First-principles data

When rhombohedral GdSiO [No. 166] is calculated with AM05+U+SOC (remark: other calculations of this phase find no net moment), the net magnetic moment is 6.95 μB/formula unit.
We ran HSEsol on trigonal Ni<sub>2</sub>Co<sub>4</sub>Al<sub>3</sub> [No. 164] (remark: another spin order may be lower) and found that its net magnetic moment is 6.9 μB/formula unit.
When orthorhombic Cu<sub>3</sub>VTe<sub>2</sub>S<sub>2</sub> [No. 35] is calculated with r²SCAN, the net magnetic moment is 0.00 μB/formula unit.
We ran r²SCAN on tetragonal EuGd<sub>2</sub>S<sub>4</sub> [No. 122] (remark: the magnetic order is undecided) and found that its net magnetic moment is 7.0 μB/formula unit.
When EuMgGa [Pnma] is calculated with r²SCAN, the net magnetic moment is 0.00 μB/formula unit.
We ran MS2 on cubic Fe<sub>12</sub>SiGe<sub>3</sub> [No. 221] (remark: doubtful: the cells may be in different spin or electronic states, so their differences needn't come from the stated change; another spin order may be lower) and found that its net magnetic moment is 20.16 μB/formula unit.
We ran r²SCAN on monoclinic Rb<sub>2</sub>HgF<sub>5</sub> [No. 15] and found that its net magnetic moment is 0.00 μB/formula unit.
We ran r²SCAN on hexagonal MnPtAl [No. 194] and found that its net magnetic moment is 4.01 μB/formula unit.
When rhombohedral Mn<sub>2</sub>Fe<sub>3</sub>Ge<sub>3</sub> [No. 166] is calculated with DFT-LDA (remark: another spin order may be lower), the net magnetic moment is 2.15 μB/formula unit.
When rhombohedral KRhS<sub>2</sub> [No. 166] is calculated with r²SCAN, the net magnetic moment is 0.00 μB/formula unit.
When rhombohedral MgMnGe<sub>2</sub>O<sub>6</sub> [No. 146] is calculated with r²SCAN+U, the net magnetic moment is 0.00 μB/formula unit.
When monoclinic CuNi<sub>12</sub>O<sub>6</sub>(OH)<sub>10</sub>F<sub>4</sub> [No. 12] is calculated with r²SCAN+U (remark: the magnetic order is undecided), the net magnetic moment is 7.00 μB/formula unit.